Calculated properties

| Formula | Space group | Theory | Remark | Result | observed |
|---|---|---|---|---|---|
| FeGaN2 | I-42d | DFT (r2SCAN) | - | effective hole mass mh* along the direction of largest mass 7.09 m_e; splitting between the top two valence bands at the VBM 0.64 eV; minimum interband spacing to the next-higher band over near-edge electron states 0.04 eV; smallest separation ΔE_min to the next band for near-edge hole states 0.29 eV | - |
| indium selenobromide | No. 12 | r²SCAN+rVV10 | - | effective hole mass mh* along the direction of largest mass 8.88 m_e; splitting between the top two valence bands at the VBM 0.75 eV; minimum interband spacing to the next-higher band over near-edge electron states 0.22 eV; smallest separation ΔE_min to the next band for near-edge hole states 0.28 eV; electron effective mass averaged in the layer plane 0.28 m_e | - |
| rock-salt thallium monobromide | - | r²SCAN+rVV10 | - | effective hole mass mh* along the direction of largest mass 0.42 m_e; splitting between the top two valence bands at the VBM 1.74 eV; minimum interband spacing to the next-higher band over near-edge electron states 2.09 eV; smallest separation ΔE_min to the next band for near-edge hole states 1.64 eV; mean effective mass m* of the heavier charge carrier 0.42 m_e; ⟨m*⟩(heavier carrier)/⟨m*⟩(lighter carrier) 1.30 | TlBr (cubic, Pm-3m): hole mass = 0.7 m_e (polaron) |
| Zn2ZrO4 | No. 166 | r²SCAN+rVV10 | - | effective hole mass mh* along the direction of largest mass 15.28 m_e; splitting between the top two valence bands at the VBM 0.00 eV; minimum interband spacing to the next-higher band over near-edge electron states 0.18 eV; smallest separation ΔE_min to the next band for near-edge hole states 0.00 eV | - |
| spinel HgAl2Se4 | - | r²SCAN+rVV10 | - | effective hole mass mh* along the direction of largest mass 0.55 m_e; splitting between the top two valence bands at the VBM 0.46 eV; minimum interband spacing to the next-higher band over near-edge electron states 0.37 eV; smallest separation ΔE_min to the next band for near-edge hole states 0.00 eV; mean effective mass m* of the heavier charge carrier 0.55 m_e | - |
| YSc2Se3Cl3 | No. 2 | r²SCAN+rVV10 | or more | effective hole mass mh* along the direction of largest mass 50 m_e | - |
| KYSiS4 | No. 4 | r²SCAN+rVV10 | - | effective hole mass mh* along the direction of largest mass 9.27 m_e; splitting between the top two valence bands at the VBM 0.19 eV; minimum interband spacing to the next-higher band over near-edge electron states 0.40 eV; smallest separation ΔE_min to the next band for near-edge hole states 0.02 eV | - |
| beta-silver mercuric iodide | - | DFT (r2SCAN) | - | effective hole mass mh* along the direction of largest mass 1.02 m_e; splitting between the top two valence bands at the VBM 0.00 eV; minimum interband spacing to the next-higher band over near-edge electron states 2.19 eV; smallest separation ΔE_min to the next band for near-edge hole states 0.00 eV; energy of the lowest opposite-spin conduction state above the conduction band minimum 0.00 eV; magnitude of the exchange splitting of the valence band edge 0.00 eV | - |
| Ag2IrNbS4 | No. 160 | r²SCAN+rVV10 | or more | effective hole mass mh* along the direction of largest mass 50 m_e | - |
| niobium oxydiiodide | No. 5 | DFT (r2SCAN) | - | effective hole mass mh* along the direction of largest mass 26.82 m_e; splitting between the top two valence bands at the VBM 0.45 eV; minimum interband spacing to the next-higher band over near-edge electron states 0.22 eV; smallest separation ΔE_min to the next band for near-edge hole states 0.06 eV; average in-plane electron effective mass (r2SCAN) 0.50 m_e | - |
| indium antimonate | No. 65 | DFT (r2SCAN) | - | effective hole mass mh* along the direction of largest mass 2.29 m_e; splitting between the top two valence bands at the VBM 0.54 eV; min[E_CB2(k) − E_CB1(k)] for k near the CBM 3.92 eV; smallest separation ΔE_min to the next band for near-edge hole states 0.42 eV | - |
| dicopper sulfide | No. 96 | DFT (r2SCAN) | - | effective hole mass mh* along the direction of largest mass 1.94 m_e; splitting between the top two valence bands at the VBM 0.30 eV; minimum interband spacing to the next-higher band over near-edge electron states 0.21 eV; smallest separation ΔE_min to the next band for near-edge hole states 0.00 eV; p-type Nv*K* 3.1 | Cu2S (γ): hole mass = 3 m_e (optical) |